Task: estimate the r2SCAN meta-GGA result for MoMn₂C₂ (Cmcm, #63).
Answer: volume of the conventional unit cell (20 atoms) 214.6 Å³

Task: estimate the PET-OMat-S (machine-learned potential) result for Cd₂CrO₄ (I4/mmm, #139).
Answer: volume of the conventional unit cell 169.3 Å³, number of formula units Z 2 and volume per atom 12.09 Å³

Q: What does r2SCAN meta-GGA give for Rh₂GaSn (P4/mmm, #123)?
A: The volume of the conventional unit cell is 61.04 Å³ and the number of formula units Z is 1.

Q: What does PET-OMat-S (machine-learned potential) give for ZnCdTe₂ (P4̄m2, #115)?
A: The volume of the conventional unit cell (8 atoms) is 262.6 Å³.

Task: estimate the r²SCAN+rVV10 result for K₂PtSb₂ (Cmmm, #65).
Answer: volume of the conventional unit cell 319.4 Å³ and number of formula units Z 2

Task: estimate the MACE-MPA-0+D3(BJ) (machine-learned potential) result for NaAg₂PS₄ (I4̄2m, #121) (remark: doubtful: it relaxed to a cell whose proportions differ from the given one's by over 8%).
Answer: volume of the conventional unit cell 343.7 Å³, number of atoms in the cell 16 and volume per atom 21.48 Å³

Q: What does vdW-DF-cx+U give for zirconium molybdate (ZrMo₂O₈) (P3̄m1, #164)?
A: The volume of the conventional unit cell is 179.2 Å³ and the number of atoms in the cell is 11.

Q: What does DFT (PBE) give for VMoC₂ (P4/mmm, #123)?
A: The volume of the conventional unit cell is 39.13 Å³ and the number of formula units Z is 1.

Task: estimate the DFT (PBEsol) result for Ta4Ti2C3 (P3m1).
Answer: volume of the conventional unit cell (9 atoms) 119.8 Å³

Task: estimate the PET-OMat-S (machine-learned potential) result for ScNiSi (P6̄2m, #189).
Answer: volume of the conventional unit cell (Z = 3) 132.1 Å³

Task: estimate the r2SCAN meta-GGA result for ZnAl₅ (Cm, #8).
Answer: volume of the conventional unit cell (12 atoms) 189.8 Å³

Task: estimate the optB88-vdW result for Cu3Au-type ZrIr₃.
Answer: volume of the conventional unit cell 63.04 Å³ and number of formula units Z 1